compound, space group, functional, remark, result
Ni-Fe-Pt compound Ni3FePt4, "P4/mmm, tetragonal", HISS, -, unit cell volume 111.2 Å³; number of formula units Z 1; volume per atom 13.90 Å³
HfTiSe4, P-3m1, r2SCAN+rVV10, -, unit cell volume 142.1 Å³; number of atoms in the cell 6
SnZnBeGeP4, "C2, monoclinic", GGA-PBEsol, doubtful: it relaxed to a cell whose proportions differ from the given one's by over 8%, unit cell volume (16 atoms) 315.2 Å³
hafnium tin oxide (HfSnO4), "I-4m2, tetragonal", SevenNet-0 (machine-learned potential), -, unit cell volume 171.5 Å³; number of formula units Z 2; volume per atom 14.29 Å³
Ta2Si (ditantalum silicide), "I4/mcm, tetragonal", MACE-MPA-0 (machine-learned potential), -, unit cell volume (12 atoms) 194.3 Å³
rocksalt yttrium monobismuthide, -, r2SCAN+rVV10, -, unit cell volume (8 atoms) 249.2 Å³
Bi2OSeCl2, Cm, r2SCAN+D3(BJ), -, unit cell volume 297.4 Å³; number of atoms in the cell 12; volume per atom 24.78 Å³
Hf3N2O3, "Cmcm, orthorhombic", r²SCAN, -, unit cell volume 446.4 Å³; number of atoms in the cell 32
Al7P2BiSb4, R3m, GGA-PBEsol, -, unit cell volume (hexagonal axes) 1132 Å³; number of atoms in the cell 42; volume per atom 26.96 Å³
MoBaAsO6, "P-31m, trigonal", GGA-PBEsol, -, unit cell volume (18 atoms) 257.4 Å³
WZrGeSi3, "P4mm, tetragonal", PET-OMAD-S (machine-learned potential), -, unit cell volume 90.59 Å³; number of atoms in the cell 6; volume per atom 15.10 Å³
In2PN, "P-4m2, tetragonal", AM05, -, unit cell volume 82.08 Å³; number of atoms in the cell 4
Cu-Ag-Au compound CuAg5Au2, "Pbam, orthorhombic", r²SCAN, -, unit cell volume (16 atoms) 266.2 Å³
K2HSI, "P21/m, monoclinic", LDA, -, unit cell volume 277.4 Å³; number of formula units Z 2; volume per atom 27.74 Å³
CdK2RbCsAs2, "R3m, rhombohedral", GGA-PBEsol, -, unit cell volume (hexagonal axes) 859.9 Å³; number of formula units Z 3
W6ThSe6S2, "R-3, rhombohedral", r2SCAN+rVV10, -, "unit cell volume (hexagonal axes, 45 atoms) 901.4 Å³"
double perovskite neodymium magnesium titanate, -, r²SCAN, -, unit cell volume (20 atoms) 238.6 Å³; volume per atom 11.93 Å³
Mo-Ag compound MoAg, "Pmma, orthorhombic", TM, -, unit cell volume (4 atoms) 64.06 Å³
MgIr2B2, I4/mmm, r²SCAN, -, unit cell volume 119.2 Å³; number of atoms in the cell 10
InScN2, P3m1, revTPSS, -, unit cell volume (4 atoms) 60.66 Å³; volume per atom 15.16 Å³
Hf-Mo-Pd compound Hf2MoPd, "P4/mmm, tetragonal", r²SCAN, -, unit cell volume (Z = 1) 72.24 Å³; volume per atom 18.06 Å³
lead magnesium fluoride (PbMgF6), "R-3, rhombohedral", r²SCAN, -, "unit cell volume (hexagonal axes, Z = 3) 329.8 Å³"
rubidium americium fluoride (RbAm2F8), "C2/m, monoclinic", r²SCAN, -, unit cell volume (Z = 2) 343.4 Å³; volume per atom 15.61 Å³
AlIn4P2Sb3, "Imm2, orthorhombic", LDA, -, unit cell volume 581.7 Å³; number of formula units Z 2
TiSi3C4, "Pmm2, orthorhombic", LDA, -, unit cell volume (8 atoms) 85.45 Å³; volume per atom 10.68 Å³
barium cobalt germanide (BaCo2Ge2), "I4/mmm, tetragonal", PET-OMat-S (machine-learned potential), -, unit cell volume 202.0 Å³; number of formula units Z 2
Ta-Au-Cu compound TaAu2Cu, "P4/mmm, tetragonal", mBEEF, -, unit cell volume 61.73 Å³; number of formula units Z 1
AgF2H, P63/mmc, r²SCAN, -, unit cell volume (8 atoms) 111.8 Å³; volume per atom 13.98 Å³
ZnIn2P2Te, Imm2, r2SCAN+rVV10, -, unit cell volume 314.8 Å³; number of atoms in the cell 12; volume per atom 26.23 Å³
hafnium niobium tungsten carbide (Hf2Nb2WC5), "R3m, rhombohedral", GGA-PBEsol, -, "unit cell volume (hexagonal axes, Z = 3) 338.3 Å³"
LaAlO3 (lanthanum aluminium oxide), "Imma, orthorhombic", GGA-PBEsol, -, unit cell volume (Z = 4) 216.6 Å³
indium gallium nitride (In3GaN4), "R3m, rhombohedral", WC, -, unit cell volume (hexagonal axes) 355.1 Å³; number of formula units Z 3